1. LaTiRh2Zn (I-4m2): hybrid DFT (HSE06) lowest ω$_{opt}$(Γ) (< 0 if imaginary) 85.82 cm^-1